BaCuScSeTe$_2$ (space group Cmcm, #63), F substituting for Se ($\mathrm{F_{Se}}$), in the growth that favours it most by r2SCAN+rVV10 with HSE06 band edges (remark: further charges may be stable) -> formation energy at the VBM for charge state +1 1.21 eV, formation energy at the VBM for charge state 0 2.21 eV
orthorhombic calcium metagermanate perovskite, (120) slab by r²SCAN -> surface ionisation energy 6.84 eV
AgCoF$_6$ (space group P$\bar{1}$, #2) by r2SCAN+U+rVV10 -> average on-site force constant of Ag 437 N/m, average on-site force constant of Co 351 N/m, average on-site force constant of F 134 N/m
GePt$_3$Y (space group P4mm, #99) by r²SCAN -> minimum platinum–germanium bond distance d$_{min}$ 2.35 Å, minimum yttrium–platinum bond distance d$_{min}$ 2.89 Å
O$_5$VY$_2$ (space group P2$_1$2$_1$2$_1$, #19) by r2SCAN+U -> average electron effective mass 6.00 m0
H$_8$Zr$_5$ (space group I4/m, #87) by r²SCAN -> colour parameter L* 75, a* value 1, CIELAB b* (+ yellow, − blue) 4, CIELAB chroma C* 4
hexagonal tungsten carbide (space group P$\bar{6}$m2, #187) by HSE06 + spin-orbit coupling -> undoped Seebeck coefficient α at room temperature (scattering rate ∝ DOS) -6 μV/K, undoped Seebeck coefficient α at 600 K (scattering rate ∝ DOS) -6 μV/K, undoped Seebeck coefficient α at 900 K (scattering rate ∝ DOS) -2 μV/K
CaV0.5Mn0.5O3 (space group Pnma), random alloy by r2SCAN+U -> formation enthalpy -2.75 eV/atom
ordered In$_{0.75}$Ga$_{0.25}$Te$_{0.5}$Se$_{0.25}$S$_{0.25}$ (space group Cm, #8), +6.75% shear strain between [001] and [010] by HSE06+D3(BJ) -> calculated E$_g$^dir 1.102 eV, E$_{strain}$ 10.54 meV/atom, τ$_{shear}$ 1.690 GPa
Mg12PtIn3 (space group P4/mmm) by r²SCAN -> Pt 5d projected DOS at the Fermi level (states/eV per Pt atom) 0.16, In 5s projected DOS at the Fermi level (states/eV per In atom) 0.057, In 5p projected DOS at the Fermi level (states/eV per In atom) 0.70
Cd2BeO3 (space group Cmc21), Cd vacancy, in the growth that favours it most by r2SCAN with HSE06 band edges -> formation energy at the VBM for charge state +4 2.39 eV, formation energy at the VBM for charge state +2 1.98 eV, formation energy at the VBM for charge state 0 3.67 eV, formation energy at the VBM for charge state -1 4.03 eV, formation energy at the VBM for charge state -2 5.38 eV
Cs$_2$H$_3$Li (space group Cmcm, #63) by r²SCAN -> hole effective mass along the c axis 2.9 m0, m$_h$* (∥ a) 3.0 m0, b-axis hole effective mass 5.5 m0
CoTiO3 (space group R-3), (0001) surface, 18.4 Å film by r²SCAN -> calculated energy gap 0.00 eV; vs experiment: bulk CoTiO3 (R-3): band gap 2.2 eV
AlSb (aluminum antimonide) (space group P6$_3$/mmc, #194), -1% biaxial strain in the (0001) plane by HSEsol -> N(E) within ~0.2 eV of E$_F$ 0.270 states/eV per atom, mean Fermi speed 8.358 10⁵ m/s, direction-averaged in-plane stress σ$_{ip}$ (positive for tension) -1.367 GPa
Ac$_2$Ge$_2$O$_7$ (space group P2$_1$/c, #14) by r²SCAN -> K$_0$ 77 GPa
α-Ga$_4$GeO$_8$, conduction electrons by r2SCAN + spin-orbit coupling -> thermopower S with 1e+18 carriers/cm³ at room temperature -333 μV/K, thermopower S with 1e+19 carriers/cm³ at room temperature -151 μV/K, thermopower S with 1e+20 carriers/cm³ at room temperature -41 μV/K
Co$_3$VZr$_2$ (space group P6$_3$/mmc, #194), (10$\bar{1}$0) slab, 4.3 Å film by r²SCAN (remark: doubtful) -> N(E) within ~0.2 eV of E$_F$ 1.114 states/eV per atom, spin polarisation of the electronic states near the Fermi level -25.20 %, highest spin magnetic moment among all atomic sites 1.674 μB
Na3Pr2SmSe6 (space group C2/m) by r2SCAN+rVV10 shifted to the HSE06 gap -> refractive index n for 589 nm light polarised normal to (001) 2.45, refractive index along the b axis at 589 nm 2.64, refractive index n along [100] at λ = 589 nm 2.64
AgInP$_2$Se$_6$ (space group P$\bar{3}$1c, #163) by r2SCAN+rVV10 and r2SCAN -> electron Fröhlich coupling constant 0.611, electron-polaron binding energy E$_b$ 11 meV, conduction-band polaron mass 0.23 m0, hole–LO-phonon Fröhlich coupling α$_h$ 1.66, hole-polaron binding energy E$_b$ 30 meV, hole effective mass including the polaron correction 1.9 m0
La$_2$Zr$_2$O$_7$ (lanthanum zirconate) (space group Fd$\bar{3}$m, #227), holes by r2SCAN + spin-orbit coupling -> thermopower S with 1e+18 carriers/cm³ at 600 K 789 μV/K, thermopower S with 1e+19 carriers/cm³ at 600 K 590 μV/K, thermopower S with 1e+20 carriers/cm³ at 600 K 392 μV/K, thermopower S with 1e+21 carriers/cm³ at 600 K 197 μV/K
CaMg$_{14}$NiO$_{16}$ (space group Pmmm, #47), at 600 K by r2SCAN+U -> κ$_L$ along a 11 W/(m K), LTC along the b-axis 11 W/(m K), lattice thermal conductivity along [001] 11 W/(m K)
Ba$_3$NiNb$_2$O$_9$ (barium nickel niobate) (space group P$\bar{3}$m1, #164) by r2SCAN+U -> average on-site force constant of Ba 114 N/m, average on-site force constant of Ni 154 N/m, average on-site force constant of Nb 468 N/m, average on-site force constant of O 176 N/m
Al$_6$GeW (space group P312, #149) by r²SCAN -> density 5.56 g cm⁻³, energy relative to competing phases 119 meV/atom, E$_{coh}$ per atom 4.19 eV/atom, density of states at the Fermi energy 0.27 per eV per atom
Rb3SmBi2Te6 (space group C2/m) by r2SCAN+rVV10 (remark: 4f levels left out) -> energy above hull (E$_{hull}$) 5 meV/atom, density 5.76 g cm⁻³
Lu$_2$S$_2$Te (space group Immm, #71) by AK13 -> harmonic average of the effective mass of holes over crystal directions 0.436 m0
Li3(TeO3)(OH) (space group P21/m) by r2SCAN+rVV10 -> K/μ 1.56, compressional wave velocity 4.34 km s⁻¹, v$_t$ 2.55 km s⁻¹, mean sound velocity v$_m$ 2.82 km s⁻¹, Debye temperature 374 K, glass limit of κ$_{lat}$ 1.0 W/(m K)
AuInSe$_2$ (space group I$\bar{4}$2m, #121) by r2SCAN+rVV10 -> centroid of the Au-projected phonon DOS 79 cm^-1, centroid of the In-projected phonon DOS 114 cm^-1, centroid of the Se-projected phonon DOS 153 cm^-1
TlCl3 (space group C2/m) by r2SCAN+rVV10 -> mean atomic volume 27.7 Å^3/atom
orthorhombic bixbyite manganese(III) oxide by HSE -> formation enthalpy -1.90 eV/atom; vs experiment: formation enthalpy -958 kJ/mol (orthorhombic)
BiF$_7$K$_2$ (space group P2$_1$/c, #14) by r²SCAN -> electron self-trapping energy 1.10 eV, electron polaron level depth (E$_{CBM}$ − ε$_{pol}$) 2.48 eV, energy gain from electron self-localization on a metal or metalloid atom 1.10 eV
As$_4$GeSnZn$_2$ (space group I$\bar{4}$, #82), (001) slab, terminated by a half-occupied layer of As, with ZnSn beneath, from the bulk band edges by r²SCAN -> surface electron affinity (EA) 4.56 eV
Br$_6$Ca$_2$Hg (space group C2/m, #12) by r2SCAN+rVV10 -> mean atomic volume 31.2 Å^3/atom